Calculated properties

## InAlW₂O₈ (P-3m1, no. 164)
EV93 results
mean electronic dielectric constant ε_∞: 3.157
threshold energy for strong absorption (10 per micrometer): 4.475 eV
power reflection coefficient at 589 nm: 11.35 %
refractive index at 589 nm: 2.016
extinction coefficient at 589 nm: 0.000
refractive index at 193 nm: 1.798

## Hf₂MnPd (Fm-3m, no. 225)
r2SCAN results
mean net atomic charge of Hf from Bader analysis: 1.37 e
mean net atomic charge of Mn from Bader analysis: -1.07 e
mean net atomic charge of Pd from Bader analysis: -1.68 e